Calculated properties

According to r2SCAN, InAl₄P₂Sb₃ [R3m] has a unit-cell volume (hexagonal axes) of 801.4 Å³, a number of formula units Z of 3 and a volume per atom of 26.71 Å³. At the PBE level, ScTa [P4/mmm] shows a unit cell volume of 40.39 Å³, a number of atoms in the cell of 2 and a volume per atom of 20.20 Å³. According to r2SCAN, LiZnPO₄ [Pnma] has a volume of the unit cell (28 atoms) of 281.4 Å³. According to PBEsol+D3(BJ), Cd2Mg6S7Se [Cm] has a unit cell volume (32 atoms) of 743.9 Å³ and a volume per atom of 23.25 Å³. At the r2SCAN level, Zn₃₀SiTe₂₉ [P1] shows a volume of the conventional unit cell of 1699 Å³ and a number of formula units Z of 1. According to PET-MAD-S 1.6 (machine-learned potential), In3Zn2Sn [P4/mmm] has a cell volume V (6 atoms) of 133.2 Å³. According to r2SCAN+D3(BJ), BaPtGa3 [I4mm] has a unit cell volume (Z = 2) of 214.3 Å³. According to PBEsol, Ba2LaNbO6 [C2/m] has a volume of the unit cell of 316.9 Å³, a number of formula units Z of 2 and a volume per atom of 15.85 Å³. At the PET-OMat-S (machine-learned potential) level, ScCuTe₂ [P3m1] shows a volume of the conventional unit cell of 105.1 Å³ and a number of formula units Z of 1. At the r2SCAN+U level, Li₃Fe₂V₃O₈ [C2/m] shows a cell volume (32 atoms) of 295.4 Å³ and a volume per atom of 9.230 Å³. According to PET-OMAD-S (machine-learned potential), Ga₃P₂As [P3m1] has a cell volume V of 125.6 Å³ and a number of atoms in the cell of 6. According to PET-MAD-S 1.6 (machine-learned potential), HgZn4S5 [R3m] has a conventional cell volume (hexagonal axes) of 622.7 Å³ and a number of formula units Z of 3. According to r2SCAN, BaAg2GeSi [Fmm2] has a volume of the unit cell (Z = 4) of 447.4 Å³. According to r2SCAN+SOC, Rh [P63/mmc] has a unit cell volume of 54.97 Å³ and a number of atoms in the cell of 4. At the r2SCAN+rVV10 level, TlHfSe₂ [P3m1] shows a unit cell volume (4 atoms) of 108.0 Å³. According to rev-vdW-DF2, Y₂Mo₄O₁₅ [P2₁/c] has a unit-cell volume (42 atoms) of 669.1 Å³ and a volume per atom of 15.93 Å³.